Calculated properties

AgAsS2 [Cc] by r²SCAN+rVV10 => cell volume (16 atoms) 332.2 Å³
sodium barium americium oxide (NaBa2AmO6) [Fm-3m] by r2SCAN => cell volume 610.4 Å³, number of atoms in the cell 40, volume per atom 15.26 Å³
nickel molybdenum oxide (Ni2Mo3O8) [P6_3mc] by PBEsol (remark: doubtful: a label or description may not fit the structure that was computed) => cell volume 285.5 Å³, number of atoms in the cell 26
fcc titanium by MEAM (force field) => cell volume (4 atoms) 70.60 Å³
ThZr2Fe9 [R-3m] by r2SCAN => cell volume (hexagonal axes) 540.4 Å³, number of atoms in the cell 36
sodium hafnium iodide (NaHfI5) [Pnna] by r2SCAN => cell volume 1139 Å³, number of atoms in the cell 28
ThCr2Si2-type As2BaRh2 by LDA => cell volume (Z = 2) 202.3 Å³, volume per atom 20.23 Å³
S4Se4Sn3Ti [C2/m] by SevenNet-l3i5 (machine-learned potential) => cell volume 608.9 Å³, number of atoms in the cell 24